First-principles data

compound	space group	theory	result
NbV2W3Mo6	Cmmm	r2SCAN	E above hull 51 meV atom⁻¹; atomization energy per atom 6.18 eV/atom; Fermi-level density of states 0.42 per eV per atom; band value of the electronic specific heat coefficient 12.0 mJ/(mol K²); theoretical density 11.81 g cm⁻³; formation energy per atom including spin-orbit coupling -0.054 eV/atom
Pd2TaIn	P4/mmm	r2SCAN	E above hull 105 meV atom⁻¹; atomization energy per atom 5.01 eV/atom; Fermi-level density of states 0.63 per eV per atom; band value of the electronic specific heat coefficient 5.96 mJ/(mol K²); theoretical density 12.62 g cm⁻³; formation energy per atom including spin-orbit coupling -0.366 eV/atom
Gd3Mg3Hg2Zn	P-62m	r2SCAN	E above hull 0.0 meV atom⁻¹; atomization energy per atom 2.57 eV/atom; Fermi-level density of states 0.53 per eV per atom; band value of the electronic specific heat coefficient 11.25 mJ/(mol K²); theoretical density 7.67 g cm⁻³; formation energy per atom including spin-orbit coupling -0.433 eV/atom
Sr2Pd4CuSi3	P-4m2	r2SCAN	E above hull 46 meV atom⁻¹; atomization energy per atom 4.45 eV/atom; Fermi-level density of states 0.48 per eV per atom; band value of the electronic specific heat coefficient 11.4 mJ/(mol K²); theoretical density 6.72 g cm⁻³